Calculated properties

orthorhombic Sr<sub>3</sub>SnSe<sub>4</sub> (space group Fmm2) / r2SCAN+rVV10 / formation energy -1.9 eV per atom